DFT results

r²SCAN predicts that GaPt9V2 (space group P4/mmm, tetragonal) has an energy above the convex hull of 2 meV/atom, a cohesive energy per atom of 5.79 eV/atom, a D(E_F) of 0.60 per eV per atom, a γ_bare of 16.9 mJ/(mol K²), a mass per unit volume of 17.97 g/cm³ and a formation enthalpy with spin-orbit coupling of -0.496 eV/atom.